Within r2SCAN+rVV10, Cs2BaMgCl6 [No. 225] is found to have a calculated electronic band gap of 5.8 eV.